AgCsO [Cmcm], element: Cs | r2SCAN, harmonic | r2SCAN ratio of the top to the bottom of the first phonon gap (1 if gapless): 1.4 | phonon zero-point energy computed with the r2SCAN functional: 31.7 meV per atom | entropy of lattice vibrations at 298 K at the r2SCAN level: 129.6 J/(mol K) | harmonic heat capacity C_V at 298 K (r2SCAN): 68.1 J/(mol K) | cesium phonon band centre ω_av (r2SCAN): 53 cm⁻¹
ScRbF4 [Cmc21] | r2SCAN+rVV10, harmonic | r2SCAN ratio of the top to the bottom of the first phonon gap (1 if gapless): 1 | phonon zero-point energy computed with the r2SCAN functional: 44.8 meV per atom | entropy of lattice vibrations at 298 K at the r2SCAN level: 176.4 J/(mol K)
ZnYLiN2 [P3m1], element: Zn | r2SCAN, harmonic | r2SCAN ratio of the top to the bottom of the first phonon gap (1 if gapless): 1.08 | phonon zero-point energy computed with the r2SCAN functional: 63.8 meV per atom | entropy of lattice vibrations at 298 K at the r2SCAN level: 95.5 J/(mol K) | zinc phonon band centre ω_av (r2SCAN): 169 cm⁻¹ | r²SCAN average force constant of zinc: 137 N/m | r2SCAN rms vibrational amplitude of Zn per Cartesian direction at 0 K: 0.0421 Å
Rb2Pd3S4 [Fmmm], element: Rb | r2SCAN, harmonic | r2SCAN ratio of the top to the bottom of the first phonon gap (1 if gapless): 1.21 | phonon zero-point energy computed with the r2SCAN functional: 32.3 meV per atom | entropy of lattice vibrations at 298 K at the r2SCAN level: 326.7 J/(mol K) | rubidium phonon band centre ω_av (r2SCAN): 61 cm⁻¹ | r²SCAN average force constant of rubidium: 20 N/m | r2SCAN rms vibrational amplitude of Rb per Cartesian direction at 0 K: 0.0589 Å
cesium tin(IV) iodide double perovskite (Cs2SnI6), element: Cs | r2SCAN+rVV10, harmonic | r2SCAN ratio of the top to the bottom of the first phonon gap (1 if gapless): 1.16 | phonon zero-point energy computed with the r2SCAN functional: 12.9 meV per atom | entropy of lattice vibrations at 298 K at the r2SCAN level: 511.2 J/(mol K) | cesium phonon band centre ω_av (r2SCAN): 43 cm⁻¹ | r²SCAN average force constant of cesium: 15 N/m | r2SCAN rms vibrational amplitude of Cs per Cartesian direction at 0 K: 0.0564 Å
rhombohedral NiLaO3 | r2SCAN, harmonic | r2SCAN ratio of the top to the bottom of the first phonon gap (1 if gapless): 1 | phonon zero-point energy computed with the r2SCAN functional: 55.6 meV per atom | entropy of lattice vibrations at 298 K at the r2SCAN level: 109.0 J/(mol K)
CuKTe [P63/mmc], element: Cu | r2SCAN+rVV10, harmonic | r2SCAN ratio of the top to the bottom of the first phonon gap (1 if gapless): 1 | phonon zero-point energy computed with the r2SCAN functional: 21.4 meV per atom | entropy of lattice vibrations at 298 K at the r2SCAN level: 126.6 J/(mol K) | copper phonon band centre ω_av (r2SCAN): 124 cm⁻¹ | vdW-corrected r2SCAN mean force constant ⟨k⟩ of Cu atoms: 67 N/m | r2SCAN rms vibrational amplitude of Cu per Cartesian direction at 0 K: 0.0512 Å
Al2NaKSe4 [I422], element: Na | r2SCAN+rVV10, harmonic | r2SCAN ratio of the top to the bottom of the first phonon gap (1 if gapless): 1.37 | phonon zero-point energy computed with the r2SCAN functional: 32.2 meV per atom | entropy of lattice vibrations at 298 K at the r2SCAN level: 288.0 J/(mol K) | sodium phonon band centre ω_av (r2SCAN): 83 cm⁻¹ | r²SCAN average force constant of sodium: 13 N/m
PaRa2TlO6 [R-3] | r2SCAN, harmonic | r2SCAN ratio of the top to the bottom of the first phonon gap (1 if gapless): 1.19 | phonon zero-point energy computed with the r2SCAN functional: 42.0 meV per atom | entropy of lattice vibrations at 298 K at the r2SCAN level: 316 J/(mol K)
PbCa2F6 [P-6] | r2SCAN, harmonic | r2SCAN ratio of the top to the bottom of the first phonon gap (1 if gapless): 1 | phonon zero-point energy computed with the r2SCAN functional: 40.7 meV per atom | entropy of lattice vibrations at 298 K at the r2SCAN level: 252.9 J/(mol K) | harmonic heat capacity C_V at 298 K (r2SCAN): 201.6 J/(mol K)
scandium(III) sulfide (Sc2S3) [Immm] | r2SCAN+rVV10, harmonic | r2SCAN ratio of the top to the bottom of the first phonon gap (1 if gapless): 1 | phonon zero-point energy computed with the r2SCAN functional: 42.7 meV per atom | entropy of lattice vibrations at 298 K at the r2SCAN level: 129.5 J/(mol K); vs lab value: Sc2S3 (Fddd): standard entropy = 29.5 cal/(mol K) (298 K)
Li2Cs3Cl5 [P-4m2] | r2SCAN+rVV10, harmonic | r2SCAN ratio of the top to the bottom of the first phonon gap (1 if gapless): 1.44 | phonon zero-point energy computed with the r2SCAN functional: 27.1 meV per atom | entropy of lattice vibrations at 298 K at the r2SCAN level: 404 J/(mol K) | harmonic heat capacity C_V at 298 K (r2SCAN): 235 J/(mol K)
Mg5N2TeCl2 [I4/mmm] | r2SCAN+rVV10, harmonic | r2SCAN ratio of the top to the bottom of the first phonon gap (1 if gapless): 1 | phonon zero-point energy computed with the r2SCAN functional: 50.2 meV per atom | entropy of lattice vibrations at 298 K at the r2SCAN level: 247 J/(mol K)
CuLiF4 [Cmmm] | harmonic phonons (r2SCAN, with PBEsol's Born charges) | r2SCAN ratio of the top to the bottom of the first phonon gap (1 if gapless): 1 | phonon zero-point energy computed with the r2SCAN functional: 58.2 meV per atom | entropy of lattice vibrations at 298 K at the r2SCAN level: 123.0 J/(mol K) | harmonic heat capacity C_V at 298 K (r2SCAN): 121.8 J/(mol K)
rocksalt yttrium monotelluride (YTe) | r2SCAN+rVV10, harmonic | r2SCAN ratio of the top to the bottom of the first phonon gap (1 if gapless): 1.06 | phonon zero-point energy computed with the r2SCAN functional: 20.4 meV per atom | entropy of lattice vibrations at 298 K at the r2SCAN level: 89.8 J/(mol K)
LiSrBr3 [Cmcm], element: Li | r2SCAN+rVV10, harmonic | r2SCAN ratio of the top to the bottom of the first phonon gap (1 if gapless): 1.09 | phonon zero-point energy computed with the r2SCAN functional: 22.6 meV per atom | entropy of lattice vibrations at 298 K at the r2SCAN level: 209.5 J/(mol K) | harmonic heat capacity C_V at 298 K (r2SCAN): 120.5 J/(mol K) | lithium phonon band centre ω_av (r2SCAN): 209 cm⁻¹ | r2SCAN rms vibrational amplitude of Li per Cartesian direction at 298 K: 0.220 Å
CoSmGe2 [Cmcm] | r2SCAN, harmonic | r2SCAN ratio of the top to the bottom of the first phonon gap (1 if gapless): 1.04 | phonon zero-point energy computed with the r2SCAN functional: 29.7 meV per atom | entropy of lattice vibrations at 298 K at the r2SCAN level: 139.2 J/(mol K)
Ag3KS2 [P-3m1], element: K | r2SCAN, harmonic | r2SCAN ratio of the top to the bottom of the first phonon gap (1 if gapless): 1.4 | phonon zero-point energy computed with the r2SCAN functional: 25.5 meV per atom | entropy of lattice vibrations at 298 K at the r2SCAN level: 261.6 J/(mol K) | potassium phonon band centre ω_av (r2SCAN): 67 cm⁻¹ | r²SCAN average force constant of potassium: 11 N/m | r2SCAN rms vibrational amplitude of K per Cartesian direction at 0 K: 0.0828 Å
K2Mg2C3O9 [P63/mmc] | r2SCAN+rVV10, harmonic | r2SCAN ratio of the top to the bottom of the first phonon gap (1 if gapless): 1.06 | phonon zero-point energy computed with the r2SCAN functional: 99.3 meV per atom | entropy of lattice vibrations at 298 K at the r2SCAN level: 280 J/(mol K)
ZnK2Cs2P2 [R-3m], element: K | r2SCAN+rVV10, harmonic | r2SCAN ratio of the top to the bottom of the first phonon gap (1 if gapless): 1.92 | phonon zero-point energy computed with the r2SCAN functional: 21.7 meV per atom | entropy of lattice vibrations at 298 K at the r2SCAN level: 324.1 J/(mol K) | potassium phonon band centre ω_av (r2SCAN): 92 cm⁻¹ | r²SCAN average force constant of potassium: 22 N/m | r2SCAN rms vibrational amplitude of K per Cartesian direction at 0 K: 0.0736 Å
YAgSe2 [Pnma] | r2SCAN+rVV10, harmonic | r2SCAN ratio of the top to the bottom of the first phonon gap (1 if gapless): 1 | phonon zero-point energy computed with the r2SCAN functional: 22.5 meV per atom | entropy of lattice vibrations at 298 K at the r2SCAN level: 171.2 J/(mol K)
YLa3I2O12Cl2 [P21212], element: I | r2SCAN, harmonic | r2SCAN ratio of the top to the bottom of the first phonon gap (1 if gapless): 1.1 | phonon zero-point energy computed with the r2SCAN functional: 61.7 meV per atom | entropy of lattice vibrations at 298 K at the r2SCAN level: 450 J/(mol K) | iodine phonon band centre ω_av (r2SCAN): 280 cm⁻¹ | r²SCAN average force constant of iodine: 886 N/m | r2SCAN rms vibrational amplitude of I per Cartesian direction at 0 K: 0.0289 Å
LiIrH8 [I-4] | r2SCAN+D4, harmonic | r2SCAN ratio of the top to the bottom of the first phonon gap (1 if gapless): 1.23 | phonon zero-point energy computed with the r2SCAN functional: 175.5 meV per atom | entropy of lattice vibrations at 298 K at the r2SCAN level: 138 J/(mol K) | harmonic heat capacity C_V at 298 K (r2SCAN): 113 J/(mol K)
Mg3W2TeO12 [P2/c], element: Te | r2SCAN, harmonic | r2SCAN ratio of the top to the bottom of the first phonon gap (1 if gapless): 1.02 | phonon zero-point energy computed with the r2SCAN functional: 77.1 meV per atom | entropy of lattice vibrations at 298 K at the r2SCAN level: 292 J/(mol K) | tellurium phonon band centre ω_av (r2SCAN): 258 cm⁻¹ | r²SCAN average force constant of tellurium: 755 N/m | r2SCAN rms vibrational amplitude of Te per Cartesian direction at 0 K: 0.0278 Å
RuBaKH7 [P-421m] | r2SCAN, harmonic | r2SCAN ratio of the top to the bottom of the first phonon gap (1 if gapless): 1.39 | phonon zero-point energy computed with the r2SCAN functional: 141.2 meV per atom | entropy of lattice vibrations at 298 K at the r2SCAN level: 166 J/(mol K) | harmonic heat capacity C_V at 298 K (r2SCAN): 128 J/(mol K)
Sn2ScLi [P4/mmm], element: Sn | r2SCAN, harmonic | r2SCAN ratio of the top to the bottom of the first phonon gap (1 if gapless): 1.11 | phonon zero-point energy computed with the r2SCAN functional: 29.4 meV per atom | entropy of lattice vibrations at 298 K at the r2SCAN level: 143.6 J/(mol K) | tin phonon band centre ω_av (r2SCAN): 99 cm⁻¹ | r²SCAN average force constant of tin: 77 N/m | r2SCAN rms vibrational amplitude of Sn per Cartesian direction at 0 K: 0.0404 Å
Cu2YNaO4 [P4/mmm] | r2SCAN, harmonic | r2SCAN ratio of the top to the bottom of the first phonon gap (1 if gapless): 1 | phonon zero-point energy computed with the r2SCAN functional: 54.7 meV per atom | entropy of lattice vibrations at 298 K at the r2SCAN level: 178.4 J/(mol K)
Ta2N3 [P-4m2] | r2SCAN, harmonic | r2SCAN ratio of the top to the bottom of the first phonon gap (1 if gapless): 1.5 | phonon zero-point energy computed with the r2SCAN functional: 77.6 meV per atom | entropy of lattice vibrations at 298 K at the r2SCAN level: 84.0 J/(mol K)
NbTc [Pm-3m] | r2SCAN, harmonic | r2SCAN ratio of the top to the bottom of the first phonon gap (1 if gapless): 1 | phonon zero-point energy computed with the r2SCAN functional: 36.3 meV per atom | entropy of lattice vibrations at 298 K at the r2SCAN level: 56.2 J/(mol K)
CuGaF6 [R-3] | harmonic phonons (r2SCAN, with PBEsol's Born charges) | r2SCAN ratio of the top to the bottom of the first phonon gap (1 if gapless): 1.08 | max. phonon freq. (r2SCAN): 637 cm⁻¹ | minimum optical phonon frequency at q = 0 (r2SCAN, imaginary given as negative): 162 cm⁻¹ | harmonic heat capacity C_V at 298 K (r2SCAN): 161.6 J/(mol K)
KAlSiO4 [R-3m] | r2SCAN+rVV10, harmonic | r2SCAN ratio of the top to the bottom of the first phonon gap (1 if gapless): 1.18 | phonon zero-point energy computed with the r2SCAN functional: 86.2 meV per atom | entropy of lattice vibrations at 298 K at the r2SCAN level: 122.5 J/(mol K); vs lab value: KAlSiO4 (kalsilite, P63): standard entropy = 134 J/(mol K) (298 K)
zincblende gallium nitride (GaN) [F-43m] | r2SCAN, harmonic | r2SCAN ratio of the top to the bottom of the first phonon gap (1 if gapless): 1.57 | max. phonon freq. (r2SCAN): 735 cm⁻¹ | minimum optical phonon frequency at q = 0 (r2SCAN, imaginary given as negative): 546 cm⁻¹ | harmonic heat capacity C_V at 298 K (r2SCAN): 34.8 J/(mol K); vs lab value: GaN (P63mc): heat capacity = 36 J/(mol K)